First-principles data

Within r2SCAN+rVV10 shifted to the HSE06 gap, RbHg2TcBr8 in P-1 is found to have a calculated energy difference ΔE (absorption onset minus band gap) of 0.08 eV, a direct absorption edge (α = 10 μm⁻¹) of 1.66 eV and an ideal solar conversion efficiency of a 0.5 micron thick PV cell without phonon-assisted absorption of 26.8 %.
RbLuGeS3 in P21/m was studied in r2SCAN+rVV10 shifted to the HSE06 gap, where its calculated energy difference ΔE (absorption onset minus band gap) equals 0.12 eV, its direct absorption edge (α = 10 μm⁻¹) equals 2.61 eV, its optical absorption coefficient for vertical transitions at a wavelength of 589 nm equals 4.4 per μm and its ideal solar conversion efficiency of a 0.5 micron thick PV cell without phonon-assisted absorption equals 22.6 %.
monoclinic YPaSe4 in C2/m, No. 12 was studied in r2SCAN+rVV10 shifted to the HSE06 gap, where its calculated energy difference ΔE (absorption onset minus band gap) equals 0.36 eV, its direct absorption edge (α = 10 μm⁻¹) equals 2.80 eV, its optical absorption coefficient for vertical transitions at a wavelength of 589 nm equals 0.00 per μm and its ideal solar conversion efficiency of a 0.5 micron thick PV cell without phonon-assisted absorption equals 14.2 %.
Within r2SCAN shifted to the HSE06 gap, orthorhombic AgPaVS4 in Imma, No. 74 is found to have a calculated energy difference ΔE (absorption onset minus band gap) of 0.14 eV, a direct absorption edge (α = 10 μm⁻¹) of 1.96 eV, an optical absorption coefficient for vertical transitions at a wavelength of 589 nm of 13 per μm and an ideal solar conversion efficiency of a 0.5 micron thick PV cell without phonon-assisted absorption of 27.0 %.
Within r2SCAN+rVV10 shifted to the HSE06 gap, Tl2CrZr2Se6 in C2/m is found to have a calculated energy difference ΔE (absorption onset minus band gap) of 0.21 eV, a direct absorption edge (α = 10 μm⁻¹) of 1.05 eV, an optical absorption coefficient for vertical transitions at a wavelength of 589 nm of 3.6 per μm and an ideal solar conversion efficiency of a 0.5 micron thick PV cell without phonon-assisted absorption of 21.8 %.
Within r2SCAN+rVV10 shifted to the HSE06 gap, Rb3Y3HfSe8 in R-3m is found to have a calculated energy difference ΔE (absorption onset minus band gap) of 0.41 eV, a direct absorption edge (α = 10 μm⁻¹) of 3.34 eV, an optical absorption coefficient for vertical transitions at a wavelength of 589 nm of 0.00 per μm and an ideal solar conversion efficiency of a 0.5 micron thick PV cell without phonon-assisted absorption of 7.8 %.
tetragonal RbZn4As2P in P4/mmm, No. 123 was studied in r2SCAN shifted to the HSE06 gap, where its calculated energy difference ΔE (absorption onset minus band gap) equals 1.26 eV, its direct absorption edge (α = 10 μm⁻¹) equals 2.81 eV, its optical absorption coefficient for vertical transitions at a wavelength of 589 nm equals 2.5 per μm and its ideal solar conversion efficiency of a 0.5 micron thick PV cell without phonon-assisted absorption equals 7.5 %.
Within r2SCAN+U shifted to the HSE06 gap, Bi2CoTiO6 in Pm is found to have a calculated energy difference ΔE (absorption onset minus band gap) of 0.94 eV, a direct absorption edge (α = 10 μm⁻¹) of 4.19 eV, an optical absorption coefficient for vertical transitions at a wavelength of 589 nm of 0.00 per μm and an ideal solar conversion efficiency of a 0.5 micron thick PV cell without phonon-assisted absorption of 2.6 %.
Np2ZrS6 in C2/m was studied in r2SCAN+rVV10 shifted to the HSE06 gap, where its calculated energy difference ΔE (absorption onset minus band gap) equals 0.10 eV, its direct absorption edge (α = 10 μm⁻¹) equals 2.08 eV, its optical absorption coefficient for vertical transitions at a wavelength of 589 nm equals 12 per μm and its ideal solar conversion efficiency of a 0.5 micron thick PV cell without phonon-assisted absorption equals 23.0 %.
Within r2SCAN+rVV10 shifted to the HSE06 gap, monoclinic CsRuS2 in C2/m, No. 12 is found to have a calculated energy difference ΔE (absorption onset minus band gap) of 0.14 eV, a direct absorption edge (α = 10 μm⁻¹) of 1.28 eV and an ideal solar conversion efficiency of a 0.5 micron thick PV cell without phonon-assisted absorption of 28.3 %.
Within r2SCAN shifted to the HSE06 gap, CsZrBS4 in P21/m is found to have a calculated energy difference ΔE (absorption onset minus band gap) of 0.24 eV, a direct absorption edge (α = 10 μm⁻¹) of 3.25 eV, an optical absorption coefficient for vertical transitions at a wavelength of 589 nm of 0.00 per μm and an ideal solar conversion efficiency of a 0.5 micron thick PV cell without phonon-assisted absorption of 15.0 %.
Within r2SCAN shifted to the HSE06 gap, hexagonal La3CrWO6S3 in P63/m, No. 176 is found to have a calculated energy difference ΔE (absorption onset minus band gap) of 0.05 eV, a direct absorption edge (α = 10 μm⁻¹) of 3.29 eV, an optical absorption coefficient for vertical transitions at a wavelength of 589 nm of 0.00 per μm and an ideal solar conversion efficiency of a 0.5 micron thick PV cell without phonon-assisted absorption of 8.5 %.